First-principles data

* Rb2Cu(CO3)2 (space group C2/m): r2SCAN meta-GGA electron effective mass along b 0.94 m_0
* BiScIn2O6 (space group R3): r2SCAN meta-GGA ab-plane effective electron mass 1.5 m_0, electron effective mass along [001] 1.7 m_0
* Rb3KZn2Sn2 (space group Pm): r2SCAN meta-GGA conduction-band effective mass at 4° from [10−1] 0.68 m_0, electron effective mass along b 0.75 m_0, conduction-band effective mass at 6° from [101] 1.5 m_0
* TlIrF6 (space group R-3): r2SCAN meta-GGA ab-plane effective electron mass 8.1 m_0, electron effective mass along [001] 1.8 m_0
* Rb4HgBi2 (space group R-3m): r2SCAN+rVV10 ab-plane effective electron mass 0.26 m_0, electron effective mass along [001] 0.20 m_0
* ZnTiN2 (space group P3m1): r2SCAN meta-GGA ab-plane effective electron mass 1.9 m_0, electron effective mass along [001] 2.1 m_0
* Ra3Tc2O7 (space group I4/mmm): r2SCAN meta-GGA ab-plane effective electron mass 0.25 m_0
* C21H48N3NaZn (space group P1): r2SCAN+rVV10 conduction-band effective mass at 9° from [11−1] 1.7 m_0, conduction-band effective mass at 14° from [1−10] 2.9 m_0, conduction-band effective mass at 15° from [101] 3.1 m_0
* MgMoF6 (space group C2/m): r2SCAN+U+rVV10 electron effective mass along a 12 m_0
* Rb4H2ClF (space group P2/m): r2SCAN+rVV10 electron mass in a direction 17° away from the perpendicular to the b–c plane 0.50 m_0, electron effective mass along b 0.54 m_0, me* at 17° from c 0.55 m_0
* K3Pa2UN6 (space group C2/m): r2SCAN meta-GGA electron effective mass along b 6.5 m_0, electron effective mass along a 6.5 m_0, me* (⊥ ab) 44 m_0
* RbSb(CO3)2 (space group C2/c): r2SCAN meta-GGA me* at 10° from c 3.4 m_0, electron mass in a direction 10° away from the perpendicular to the b–c plane 11 m_0, electron effective mass along b 16 m_0
* C7H12O6 (space group P21): r2SCAN+rVV10 electron effective mass along a 1.9 m_0, electron effective mass along b 34 m_0, me* (⊥ ab) 48 m_0
* NH4In(C2O4)2·2H2O (space group P6222): r2SCAN+rVV10 ab-plane effective electron mass 11 m_0, electron effective mass along [001] 11 m_0
* C17H18O5 (space group C2): r2SCAN+rVV10 electron effective mass along b 16 m_0
* Na3Ho2ScSe6 (space group C2/m): r2SCAN+rVV10 electron effective mass along b 0.50 m_0, me* at 7° from a 0.55 m_0, electron effective mass at 7° from c* 0.86 m_0
* EuTa2O6 (space group Pnma): r2SCAN meta-GGA electron effective mass along b 0.97 m_0, electron effective mass along a 3.2 m_0, electron effective mass along [001] 13 m_0
* CsK3Cd2Pb2 (space group Pm): r2SCAN meta-GGA electron effective mass along b 0.27 m_0, conduction-band effective mass at 16° from [10−1] 0.49 m_0, conduction-band effective mass at 19° from [101] 1.6 m_0
* KCu2MoBr8 (space group P-1): r2SCAN+U+rVV10 electron effective mass m* along a direction tilted 10° from the reciprocal axis b* 2.9 m_0, conduction-band effective mass at 12° from [10−1] 8.3 m_0, me* at 19° from a 48 m_0
* PtRhSbO6 (space group P-31c): r2SCAN meta-GGA ab-plane effective electron mass 1.4 m_0, electron effective mass along [001] 1.1 m_0
* Fe7Sb10O18Br8 (space group P-1): r2SCAN+U+rVV10 electron effective mass me* (6° off the b-axis) 0.72 m_0, me* at 20° from a 3.7 m_0, electron effective mass at 2° from c* 40 m_0
* AgPtPuO6 (space group P-31c): r2SCAN meta-GGA ab-plane effective electron mass 6.8 m_0, electron effective mass along [001] 21 m_0
* BaCuInP2 (space group C2/m): r2SCAN meta-GGA electron effective mass along b 0.19 m_0, electron mass in a direction 12° away from the perpendicular to the b–c plane 0.32 m_0, me* at 12° from c 0.73 m_0
* (NH3OH)3PO4 (space group R3c): r2SCAN+rVV10 ab-plane effective electron mass 2.9 m_0, electron effective mass along [001] 0.74 m_0
* C2PCl9 (space group R-3m): r2SCAN+rVV10 ab-plane effective electron mass 1.7 m_0, electron effective mass along [001] 3.1 m_0
* GeVTe4 (space group Cmc21): r2SCAN+rVV10 electron effective mass along [001] 0.99 m_0, electron effective mass along a 1.2 m_0, electron effective mass along b 8.7 m_0
* Rb2NaBiBr6 (space group P21/c): r2SCAN+rVV10 electron effective mass along b 0.60 m_0, conduction-band effective mass at 26° from [101] 0.81 m_0, conduction-band effective mass at 10° from [10−1] 1.5 m_0
* CsLi2BaCl5 (space group P4/mmm): r2SCAN+rVV10 ab-plane effective electron mass 0.85 m_0, electron effective mass along [001] 1.2 m_0
* Ti2I2BrCl (space group Pmn21): r2SCAN+U+rVV10 electron effective mass along a 7.0 m_0, electron effective mass along b 7.4 m_0
* Rb3Ca2Br3Cl4 (space group Immm): r2SCAN+rVV10 electron effective mass along b 0.42 m_0, electron effective mass along a 0.43 m_0, electron effective mass along [001] 0.45 m_0
* MnVF5 (space group C2/c): r2SCAN+U electron mass in a direction 5° away from the perpendicular to the b–c plane 40 m_0
* NaAg2GaF6 (space group P21/c): r2SCAN meta-GGA me* at 9° from a 0.49 m_0, electron effective mass along b 0.50 m_0, electron effective mass at 9° from c* 0.51 m_0